Computed values

* γ′-TiCo₃ (110) surface: r²SCAN surface energy 2.69 J/m^2
* ordered ZnTe₀.₅Se₀.₅ (P3m1, trigonal), Va_Se (q = 0) center, Se-rich conditions: r2SCAN+rVV10 ΔEf 3.90 eV
* LaNiPt₄ (P6/mmm, hexagonal): r²SCAN slope of ln(magnetic moment) vs. ln(volume) 9.01, bulk modulus −V(∂P/∂V) 184 GPa
* Ti₂ZrVGe₂ (P4̄m2, tetragonal), biaxially strained by -1% in the (001) plane: PET-OMat-S (machine-learned potential) volume per atom 16.7 Å^3/atom
* Ba₂CrNbO₆ (P6₃/mmc, hexagonal): Boltzmann equation in r2SCAN (remark: without scattering by spins) lattice thermal conductivity anisotropy κ_max/κ_min at 300 K (r2SCAN) 1.07, minimum over directions of the r2SCAN lattice thermal conductivity (LTC) at 300 K 5.02 W/(m K), average κL at 300 K (BTE, r2SCAN) 5.26 W/(m K)
* MgFeP₄O₁₂ (C2/c, monoclinic): HSE calculated bandgap 4.49 eV
* MnCo₂NiN (P4/mmm, tetragonal): r²SCAN absorptive part ε2 of the interband dielectric function averaged from 800 to 2500 nm 31
* Co₇Ge₈NbTe₈ (P1, triclinic): r²SCAN bulk elastic modulus 104 GPa
* Y₂CoMoO₆ (R3̄, rhombohedral): vdW-DF-cx (remark: not the ground state; doubtful: it includes the strain energy of another functional's geometry) ΔHf -2.56 eV/atom
* CsLiBeBr₄ (P2₁/m, monoclinic): r2SCAN+rVV10 hole effective mass along [010] 0.53 mₑ, hole mass along the a-axis 7.7 mₑ
* Ba₂TaN₃ (C2/c, monoclinic), temp. 600 K: r²SCAN κ_lat (a axis) 1.4 W/(m K), κL,b 0.96 W/(m K), κL along c 1.0 W/(m K)
* lithiowodginite (LiTa₃O₈), hole carriers: HSE06+SOC (S²σ/τ)_max at T = 300 K 7.7 ×10¹⁰ W/(m K² s), (S²σ/τ)_max at T = 600 K 15 ×10¹⁰ W/(m K² s), (S²σ/τ)_max at T = 900 K 18 ×10¹⁰ W/(m K² s)